DFT results

DFT (r2SCAN) run on V2GaC (R-3m) finished: energy above hull (E_hull) = 75 meV/atom, atomisation energy per atom = 5.46 eV/atom, density of states at the Fermi level = 0.51 per eV per atom, γ_band = 4.84 mJ/(mol K²), density = 6.38 g cm⁻³ [measured: V2GaC (P63/mmc): density 6.39 g/cm³ (theoretical density from lattice parameters)]
PBEsol+DMFT run on monoclinic Ni5 Pt2 (#12) finished: electronic specific-heat coefficient γ = 74.13 mJ/(mol K²)
DFT (r2SCAN) run on Ca2InSbO6 (P21/c) finished: heat capacity at 50 K and constant volume = 26 J/(mol K), heat capacity at 100 K and constant volume = 82 J/(mol K), heat capacity at 200 K and constant volume = 158 J/(mol K), heat capacity at 298 K and constant volume = 196 J/(mol K), heat capacity at 600 K and constant volume = 233 J/(mol K), heat capacity at 1000 K and constant volume = 243 J/(mol K)
a learned potential, harmonic, on a structure that the potential relaxed and DFT didn't run on monoclinic B4 C16 N16 Rh1 Zn1 (#12) finished: MLIP ratio of the top to the bottom of the first phonon gap (1 if gapless) = 1.12, MLIP zero-point energy E_ZPE = 121.0 meV/atom, vibrational entropy at 298 K by a learned potential = 699 J/(mol K)
PET-OMAD-S (machine-learned potential) run on tetragonal Ge1 Hf1 Se1 (#129) finished: minimum optical phonon frequency ω_min at the Γ point (imaginary modes negative) = 86.35 cm-1, mean linear expansion coefficient α at 300 K = 10.12 ppm/°C, CTE perpendicular to c at 300 K = 10.65 ppm/°C, linear thermal expansivity along c at 300 K = 9.050 ppm/°C, macroscopic Grüneisen parameter at 300 K = 1.604, heat capacity at 300 K under constant pressure = 72.30 J/(mol K)
PBEsol+DMFT run on trigonal Al1 Cu2 O4 V1 (#164) finished: electronic specific-heat coefficient γ = 32.040 mJ/(mol K²)
DFT (r2SCAN) run on tetragonal Hf1 Mo3 Nb2 (#123) finished: energy above hull (E_hull) = 66 meV/atom, atomisation energy per atom = 6.09 eV/atom, density of states at the Fermi level = 1.00 per eV per atom, γ_band = 14.10 mJ/(mol K²), density = 10.53 g cm⁻³, formation energy per atom including spin-orbit coupling = -0.074 eV/atom
a learned potential, harmonic, on a structure that the potential relaxed and DFT didn't run on orthorhombic Ge1 Pt31 S32 (#44) finished: MLIP ratio of the top to the bottom of the first phonon gap (1 if gapless) = 1.49, MLIP zero-point energy E_ZPE = 47.7 meV/atom, vibrational entropy at 298 K by a learned potential = 1747 J/(mol K)
PBEsol+DMFT run on rhombohedral Co1 Cu1 Pt2 (11-20) surface (#160), film thickness 5.3 Å finished: electronic specific-heat coefficient γ = 69.44 mJ/(mol K²)
DFT (r2SCAN) run on orthorhombic Ga6 Hf1 V5 (#65) finished: energy above hull (E_hull) = 67 meV/atom, atomisation energy per atom = 4.21 eV/atom, density of states at the Fermi level = 0.40 per eV per atom, γ_band = 11.4 mJ/(mol K²), density = 7.87 g cm⁻³, formation energy per atom including spin-orbit coupling = -0.312 eV/atom
DFT (r2SCAN) run on monoclinic Fe5 Te4 (#12) finished: energy above hull (E_hull) = 51 meV/atom, atomisation energy per atom = 3.67 eV/atom, density of states at the Fermi level = 0.38 per eV per atom, γ_band = 8.01 mJ/(mol K²), density = 7.21 g cm⁻³, formation energy per atom including spin-orbit coupling = -0.064 eV/atom
PBEsol+DMFT run on ScIrCoGe (F-43m), at 10 GPa finished: electronic specific-heat coefficient γ = 27.736 mJ/(mol K²)